Formula	Space group	Case	Method	Remark	Result
RbAg(SeO₄)₂	C2/m, monoclinic	-	r2SCAN	-	E above hull 36 meV per atom; atomisation energy per atom 3.38 eV/atom; D_calc 4.22 g/cm3
BaCuP	P6̄m2, hexagonal	-	r2SCAN	-	V/N 23.2 Å³/atom
NaSb	P2₁/c, monoclinic	-	HSE06 with spin–orbit coupling	-	electrical conductivity per relaxation time σ/τ of the undoped material in its most conductive direction at 600 K 0.0015 ×10¹⁸ per Ω m s; electrical conductivity per relaxation time σ/τ of the undoped material in its most conductive direction at 900 K 0.046 ×10¹⁸ per Ω m s; undoped σ/τ along the second-best conducting axis at 600 K 0.0013 ×10¹⁸ per Ω m s; undoped σ/τ along the second-best conducting axis at 900 K 0.043 ×10¹⁸ per Ω m s; lowest principal conductivity over scattering time at 600 K without doping 0.0013 ×10¹⁸ per Ω m s; lowest principal conductivity over scattering time at 900 K without doping 0.039 ×10¹⁸ per Ω m s
PtAu₂Sn₄	C2/m, monoclinic	-	r2SCAN	-	DOS at the Fermi level 0.40 per eV per atom
TiS₃	P2₁/m, monoclinic	-	the study of doping limits (r2SCAN+rVV10, against HSE06's band edges)	-	n-type doping limit below the CBM -0.94 eV; p-type doping limit above the VBM -0.74 eV
ordered Mg₀.₂₅Hg₀.₂₅Zn₀.₅Te	P4̄m2, tetragonal	-	PBEsol	-	electron band mass 0.07 mₑ
Li₂MgBr₄	Cmmm, orthorhombic	(010) surface, half a layer of MgBr₂ termination above Br	r2SCAN	-	surface energy γ 0.17 J/m2
Sr₂RuPt₃Ge₄	P4̄m2, tetragonal	-	r2SCAN	-	single-crystal elastic constant C11 182 GPa; single-crystal elastic constant C12 84.1 GPa; single-crystal elastic constant C13 89.3 GPa; single-crystal elastic constant C33 158 GPa; single-crystal elastic constant C44 56.9 GPa; single-crystal elastic constant C66 54.9 GPa
Cs₂HgGeTe₄	I4̄2m, tetragonal	-	r2SCAN+rVV10	-	energy spacing of the two uppermost valence bands 0.00 eV
Cl as an interstitial at the interface of SiO2 on Si(001), abrupt model	-	1.69×10¹⁴ per cm²	HSE06	another sort of site lies lower; a nearly equal site gives another shift; this method puts another site lower; energies inside the insulator are largely the cost of charging the slab; an idealized interface; this method failed its lab check	E(interstitial in Si interior) − E(main interface site) 1.32 eV; substitutional site energy on the O site at the interface, relative to the main interface site -1.43 eV; interfacial interstitial energy relative to the main interface site -0.06 eV
KCl(110) [Fm3̄m] on CuInS₂(110) [I4̄2d]	-	-	r2SCAN+rVV10	-	work of interfacial separation 0.451 J/m2; shortest film–substrate distance 2.55 Å; interfacial dipole shift -1.75 eV
LaCo₄Ga	P6̄m2, hexagonal	-	r2SCAN	-	CIELAB lightness 80; a* value 1; b* 4; C* value in CIELAB color space 4
Ba2VN3	Cmce	interstitial N	DD-RSH-CAM	-	ε(+/2+) − Ev 0.45 eV; Ec − ε(+/2+) 2.39 eV; ε(0/+) − Ev 0.91 eV; Ec − ε(0/+) 1.93 eV; ε(-/0) − Ev 2.10 eV; Ec − ε(-/0) 0.75 eV
K₂CeScTe₄	P2/m, monoclinic	-	r2SCAN+rVV10	-	electron band mass 0.82 mₑ
La₅Ag₄Ga	P4/mmm, tetragonal	-	r2SCAN	-	DOS at the Fermi level 0.76 per eV per atom
Fe₅Ga₃Sn₂	Cmcm, orthorhombic	-	r2SCAN	-	mean Bader effective charge QB of Fe 0.00 e; mean Bader effective charge QB of Ga 0.01 e; mean Bader effective charge QB of Sn 0.00 e